First-principles data

With LAK, we obtain for beta-magnesium silicide a magnetic moment of 0.00 μB/formula unit.
With r2SCAN, we obtain for Ti6InGa in Cmmm a total magnetic moment per formula unit of 0.00 μB.
With r2SCAN, we obtain for YbIrSb in Pnma, No. 62 a magnetic moment per formula unit of 0.28 μB.
With r²SCAN+rVV10, we obtain for B2O2S in P21/c, No. 14 a total magnetic moment per formula unit of 0.00 μB.
With r2SCAN, we obtain for A15 Mo3Pt in Pm-3n, No. 223 a net magnetic moment of 0.00 μB per formula unit.
Calculations on KPtAg in P4/mmm, No. 123 with r2SCAN (remark: the magnetic order is undecided) yield a net magnetic moment of 0.32 μB/formula unit.
Calculations on HfZr2MoO8 in Pmm2, No. 25 with PBEsol (remark: another spin order may be lower) yield a magnetic moment per formula unit of 2.00 μB.
Calculations on ThNb4C5 in R-3m with r2SCAN yield a total magnetic moment of 0.00 μB per formula unit.
With r2SCAN, we obtain for Sr5O3 in P4/nmm a magnetic moment of 0.00 μB/formula unit.
Calculations on BaSr2IrO6 in C2/m, No. 12 with HSE06 (remark: another spin order may be lower) yield a net magnetic moment of 3.0 μB per formula unit.
Calculations on Ni5Pd in P4/mmm with LDA (remark: another spin order may be lower) yield a magnetic moment of 3.18 μB/formula unit.
Calculations on RbAg15Ga16Se24S8 in P1, No. 1 with HSE06 yield a net moment of 0.00 μB/formula unit.
With PBE+U, we obtain for 2H-barium manganite in P63/mmc, No. 194 (remark: not the ground state) a total spin moment of 3.0 μB/formula unit.
Calculations on NbVS5 in P21/m with r²SCAN+rVV10 yield a total magnetic moment of 1.51 μB/formula unit.
Calculations on NpPt in Cmcm with optB88-vdW+SOC (remark: other calculations of this phase find no net moment) yield a magnetic moment of 3.41 μB/formula unit.
Calculations on AgRu2V3O12 in P-1, No. 2 with r²SCAN+U yield a total magnetic moment per formula unit of 0.00 μB.
Calculations on NiFeO(PO4) in Pnma with r²SCAN+U yield a magnetic moment per formula unit of 0.00 μB.
With PBEsol+SOC, we obtain for MnCo2Pt9 in P4/mmm a magnetic moment of 9.95 μB/formula unit.
Calculations on RhPt5Ge2 in P-1, No. 2 with r2SCAN yield a magnetic moment per formula unit of 0.00 μB.
With r2SCAN, we obtain for TaMo2Cr in F-43m, No. 216 a net magnetic moment of 0.2 μB per formula unit.
Calculations on ScFe4B in P6/mmm, No. 191 with r2SCAN yield a net moment per formula unit of 8.26 μB.
Calculations on Ni2AgCu2 in I4mm with SCAN+rVV10 (remark: another spin order may be lower) yield a net moment of 1.31 μB/formula unit.
With PBEsol, we obtain for NiFe3O6 in R3, No. 146 (remark: doubtful) a total spin moment per formula unit of 2.0 μB.
Calculations on Mg8Sn8Sb15As in C2, No. 5 with HSEsol yield a net magnetic moment of 0.00 μB per formula unit.
Calculations on Mn2STe in P-6m2, No. 187 with PBE+D2 yield a net magnetisation of 0.00 μB per formula unit.
With r2SCAN, we obtain for antiperovskite Ba3PbN (remark: the magnetic order is undecided) a magnetic moment per formula unit of 0.68 μB.
With r²SCAN+D4, we obtain for SiNCl in Pca21 a net magnetisation of 0.00 μB per formula unit.
Calculations on Bi3SbS6 in R3m, No. 160 with HSE06+D3 yield a magnetic moment of 0.00 μB per formula unit.
Calculations on V3AgO6 in P2, No. 3 with r2SCAN (remark: another spin order may be lower) yield a total magnetic moment of 4.0 μB per formula unit.
With r²SCAN+U, we obtain for Co2P4O13 in P21/m, No. 11 a total magnetic moment per formula unit of 0.00 μB.
With r2SCAN, we obtain for Mn4BeGaB4 in Pmmm a magnetic moment of 0.00 μB/formula unit.
Calculations on mullite-type Bi2Fe4O9 with r²SCAN+U yield a total magnetic moment of 0.00 μB/formula unit.